Computed values

| formula | space group | theory | result |
|---|---|---|---|
| ZnMgTe<sub>2</sub> | P3m1, trigonal | PET-OMat-S (machine-learned potential) | unit cell volume (12 atoms) 384.4 Å³ |
| BaAu2Al2 | P4/nmm | r2SCAN | unit cell volume 226.7 Å³; number of formula units Z 2 |
| Ni3Cu3Sn2 | Pm | PET-MAD-S 1.6 (machine-learned potential) | volume of the conventional unit cell 105.1 Å³; number of atoms in the cell 8 |
| AuNa<sub>2</sub>KSe<sub>2</sub> | Pnnm, orthorhombic | r2SCAN50+SOC | unit cell volume 320.5 Å³; number of atoms in the cell 12 |
| Hf<sub>2</sub>N<sub>2</sub>O | I4/mmm, tetragonal | r2SCAN | volume of the conventional unit cell 171.5 Å³; number of atoms in the cell 10 |
| Ru<sub>2</sub>W<sub>3</sub> | R-3m, rhombohedral | MACE-MPA-0 (machine-learned potential) | cell volume (hexagonal axes, Z = 3) 233.1 Å³ |
| Ta<sub>3</sub>HfIn<sub>3</sub>Ba<sub>5</sub>O<sub>18</sub> | P1, triclinic | r2SCAN | unit cell volume (60 atoms) 852.6 Å³ |
| baddeleyite-type TiO2 | P21/c | r2SCAN | volume of the unit cell 116.1 Å³; number of formula units Z 4 |
| Li<sub>8</sub>GeO<sub>6</sub> | P6<sub>3</sub>cm, hexagonal | PBEsol | cell volume (30 atoms) 278.9 Å³ |
| MoW<sub>3</sub> | R-3m, rhombohedral | PET-OMat-S (machine-learned potential) | unit cell volume (hexagonal axes) 192.9 Å³; number of atoms in the cell 12 |
| HfScN | P3m1, trigonal | PBEsol | unit cell volume (Z = 1) 46.18 Å³ |
| Os<sub>6</sub>MnTc | P-6m2, hexagonal | r2SCAN | unit cell volume 110.4 Å³; number of formula units Z 1; volume per atom 13.80 Å³ |